Computed values

* stannite CuZn2InS4 (#121): DFT (r2SCAN) cell volume V 325.6 Å³, number of formula units Z 2, volume per atom 20.35 Å³
* HgPbZn2Te4 (C2/m): DFT-PBEsol unit cell volume 416.5 Å³, number of atoms in the cell 16, volume per atom 26.03 Å³
* monoclinic Ba8Ca7La8Bi8ZnO48 (#12): hybrid DFT (HSE06) cell volume 2430 Å³, number of atoms in the cell 160
* tetragonal PbCrS2 (#129): DFT (LDA) unit cell volume (Z = 2) 161.1 Å³
* cubic K3AsS4 (#217): DFT (r2SCAN) unit cell volume (16 atoms) 449.9 Å³
* monoclinic ScHf(CN3)(CN2) (#11): r2SCAN+rVV10 unit cell volume (Z = 2) 193.0 Å³
* AgScSnTe3 (Cmcm): r2SCAN+rVV10 cell volume 657.6 Å³, number of atoms in the cell 24, volume per atom 27.40 Å³
* tetragonal RuCo2Al3 (#123): DFT-PBEsol unit-cell volume 71.73 Å³, number of formula units Z 1
* Zn5S2SeTe2 (Cm): DFT-PBEsol unit cell volume 460.8 Å³, number of formula units Z 2
* orthorhombic Li2ZnO2 (#43): DFT (r2SCAN) cell volume V 389.6 Å³, number of atoms in the cell 40
* monoclinic Ba3V4Ag3 (#11): DFT (r2SCAN) unit cell volume (20 atoms) 555.2 Å³
* chalcopyrite LiInS2: DFT (r2SCAN) unit cell volume 365.0 Å³, number of formula units Z 4